BSe (P63mc, #186) / HSE06+D3 / unit cell volume (Z = 4) 123.8 Å³
alpha-Ti3AlC2 / r2SCAN meta-GGA / unit cell volume 152.0 Å³ / number of atoms in the cell 12 / volume per atom 12.67 Å³
Cd6S4SeTe (P3m1, #156) / Stillinger-Weber (force field) / unit cell volume (Z = 1) 319.9 Å³
Sc5Ta6N12 (R-3m, #166) / DFT (PBEsol) / unit cell volume (hexagonal axes, 69 atoms) 724.5 Å³ / volume per atom 10.50 Å³
Ge5C (Imm2, #44) / SevenNet-l3i5 (machine-learned potential) (remark: doubtful: it relaxed to a cell whose proportions differ from the given one's by over 8%) / unit cell volume 230.4 Å³ / number of formula units Z 2 / volume per atom 19.20 Å³
In4SbP3 (P-43m) / r2SCAN+D3(BJ)-ATM / unit cell volume (8 atoms) 221.0 Å³
Hf2PdAg (Fm-3m, #225) / HSEsol / unit cell volume (Z = 4) 296.3 Å³ / volume per atom 18.52 Å³
K2SnF6 (P-31m, #162) / r2SCAN meta-GGA / unit cell volume (9 atoms) 159.3 Å³ / volume per atom 17.70 Å³